DFT results

Q: What does r²SCAN give for InNb(PO4)2(SO4) in Cc?
A: The mean Bader atomic volume of indium is 11.3 Å^3, the mean Bader atomic volume of niobium is 9.1 Å^3, the mean Bader atomic volume of phosphorus is 2.8 Å^3, the mean Bader atomic volume of sulfur is 3.4 Å^3 and the mean Bader atomic volume of oxygen is 16.5 Å^3.

Task: estimate the r2SCAN+rVV10 result for In3SnSe6 in P21/m.
Answer: mean Bader atomic volume of indium 17.7 Å^3, mean Bader atomic volume of tin 21.0 Å^3 and mean Bader atomic volume of selenium 30.3 Å^3

Task: estimate the r²SCAN result for orthorhombic In3Zr2Mg3 in Pmmm, #47.
Answer: mean Bader atomic volume of magnesium 8.0 Å^3, mean Bader atomic volume of zirconium 24.0 Å^3 and mean Bader atomic volume of indium 33.1 Å^3

Task: estimate the r²SCAN result for orthorhombic Co2Y3Si3 in Cmcm, #63.
Answer: mean Bader atomic volume of yttrium 15.5 Å^3, mean Bader atomic volume of cobalt 16.6 Å^3 and mean Bader atomic volume of silicon 22.2 Å^3

Q: What does r2SCAN+rVV10 give for orthorhombic AgRbCs2Cl4 in Cmcm, #63?
A: The mean Bader atomic volume of cesium is 37.5 Å^3, the mean Bader atomic volume of rubidium is 30.5 Å^3, the mean Bader atomic volume of silver is 24.3 Å^3 and the mean Bader atomic volume of chlorine is 36.7 Å^3.

Q: What does r2SCAN+U give for monoclinic CoFeCm2O6 in P21/c, #14?
A: The mean Bader atomic volume of cobalt is 7.2 Å^3, the mean Bader atomic volume of iron is 7.2 Å^3, the ⟨V_Bader⟩(Cm) is 15.9 Å^3 and the mean Bader atomic volume of oxygen is 11.1 Å^3.

Task: estimate the r²SCAN result for tetragonal Ga2Cu2PdNiZr2 in P-4m2, #115.
Answer: mean Bader atomic volume of zirconium 13.3 Å^3, mean Bader atomic volume of nickel 15.2 Å^3, mean Bader atomic volume of palladium 19.1 Å^3, mean Bader atomic volume of copper 14.3 Å^3 and mean Bader atomic volume of gallium 15.3 Å^3

Task: estimate the r²SCAN result for rhombohedral Zr2GeTe in R3m, #160.
Answer: mean Bader atomic volume of zirconium 16.0 Å^3, mean Bader atomic volume of germanium 26.0 Å^3 and mean Bader atomic volume of tellurium 32.7 Å^3

Q: What does r2SCAN+U give for BaCo2Sn2O7 in C2/m?
A: The mean Bader atomic volume of barium is 22.2 Å^3, the mean Bader atomic volume of cobalt is 9.0 Å^3, the mean Bader atomic volume of tin is 9.5 Å^3 and the mean Bader atomic volume of oxygen is 12.8 Å^3.

Task: estimate the r²SCAN result for monoclinic Cu2SiSe3 in Cc, #9.
Answer: mean Bader atomic volume of copper 15.0 Å^3, mean Bader atomic volume of silicon 10.1 Å^3 and mean Bader atomic volume of selenium 28.0 Å^3

Q: What does r²SCAN give for ScCr6Si6 in P6/mmm?
A: The mean Bader atomic volume of scandium is 10.1 Å^3, the mean Bader atomic volume of chromium is 10.8 Å^3 and the mean Bader atomic volume of silicon is 15.3 Å^3.

Q: What does r²SCAN give for CaSc2S4 in Pnma?
A: The mean Bader atomic volume of calcium is 13.5 Å^3, the mean Bader atomic volume of scandium is 10.1 Å^3 and the mean Bader atomic volume of sulfur is 27.9 Å^3.

Task: estimate the r²SCAN result for tetragonal RhK2CsO4 in I-42m, #121.
Answer: mean Bader atomic volume of cesium 35.7 Å^3, mean Bader atomic volume of potassium 20.7 Å^3, mean Bader atomic volume of rhodium 14.8 Å^3 and mean Bader atomic volume of oxygen 18.7 Å^3

Task: estimate the r²SCAN result for monoclinic Tc3GdBa4O12 in C2/m, #12.
Answer: mean Bader atomic volume of barium 23.3 Å^3, mean Bader atomic volume of gadolinium 13.8 Å^3, mean Bader atomic volume of technetium 9.9 Å^3 and mean Bader atomic volume of oxygen 13.5 Å^3

Q: What does r²SCAN give for SrZnIn3 in Cmcm?
A: The mean Bader atomic volume of strontium is 21.4 Å^3, the mean Bader atomic volume of zinc is 22.2 Å^3 and the mean Bader atomic volume of indium is 28.7 Å^3.

Task: estimate the r²SCAN result for monoclinic AlZn11Y in C2/m, #12.
Answer: mean Bader atomic volume of yttrium 16.2 Å^3, mean Bader atomic volume of zinc 15.6 Å^3 and mean Bader atomic volume of aluminum 11.2 Å^3